Calculated properties

According to PBEsol, YScGaN3 in #156 has a unit-cell volume (6 atoms) of 69.60 Å³. According to MACE-MPA-0 (machine-learned potential), Ti2HfMo2 in #166 has a unit-cell volume (hexagonal axes, 15 atoms) of 258.4 Å³. According to AM05+U, Pb2Zn2S3Se in #156 has a unit-cell volume (8 atoms) of 208.8 Å³ and a volume per atom of 26.10 Å³. At the r2SCAN level, zinc-blende CdSe in F-43m shows a unit-cell volume of 231.3 Å³ and a number of atoms in the cell of 8. According to vdW-DF3-opt2, Pb3CdSe4 in Pm-3m has a unit-cell volume (Z = 1) of 222.1 Å³. According to rev-vdW-DF2, GeF4 in #43 (remark: doubtful) has a unit-cell volume (Z = 8) of 654.3 Å³. According to PBE, SmFe4Ge2 in #58 has a unit-cell volume (Z = 2) of 212.7 Å³. At the LDA+U level, Ag3VS3Se in #160 shows a unit-cell volume (hexagonal axes) of 593.2 Å³ and a number of formula units Z of 3. According to rev-vdW-DF2, AlAsSiS in #156 has a unit-cell volume (Z = 1) of 90.56 Å³. At the PBEsol level, BaCoRhP2 in #119 shows a unit-cell volume (10 atoms) of 183.5 Å³. According to PET-OMat-S (machine-learned potential), cinnabar-type HgTe has a unit-cell volume of 202.8 Å³ and a number of atoms in the cell of 6. At the optPBE-vdW level, Cd4Al in #71 shows a unit-cell volume (10 atoms) of 222.3 Å³. According to LDA, AlB2As3 in #187 has a unit-cell volume (12 atoms) of 206.7 Å³ and a volume per atom of 17.23 Å³. According to PBEsol, HfTa2Cu3Zn6 in #35 has a unit-cell volume of 343.3 Å³, a number of atoms in the cell of 24 and a volume per atom of 14.30 Å³. According to r2SCAN, BaCm2Si3O10 in #11 has a unit-cell volume of 455.4 Å³, a number of atoms in the cell of 32 and a volume per atom of 14.23 Å³. At the PET-OMat-S (machine-learned potential) level, ZrNb3Si4 in #47 shows a unit-cell volume of 132.4 Å³, a number of formula units Z of 1 and a volume per atom of 16.55 Å³. According to HSE06+D3, CuBe2AlTe4 in #31 has a unit-cell volume (Z = 2) of 379.0 Å³. According to MACE-MPA-0+D3(BJ) (machine-learned potential), SnO2 in #82 has a unit-cell volume of 563.4 Å³ and a number of formula units Z of 8. According to rigid-ion Morse (force field), TiSi3O8 in #47 has a unit-cell volume of 106.3 Å³ and a number of formula units Z of 1. According to r2SCAN+rVV10, Sc4MnCo6Si in #164 has a unit-cell volume of 168.2 Å³ and a number of formula units Z of 1. According to r2SCAN, Y4RuIr2 in #166 has a unit-cell volume (hexagonal axes, Z = 3) of 468.9 Å³. According to PBEsol, Sc4C3 in #220 has a unit-cell volume of 363.1 Å³ and a number of atoms in the cell of 28. At the r2SCAN+U level, FeTa2MoO8 in #44 shows a unit-cell volume of 278.6 Å³ and a number of formula units Z of 2. According to PBE, InAl2As3 in #44 has a unit-cell volume (12 atoms) of 303.6 Å³ and a volume per atom of 25.30 Å³.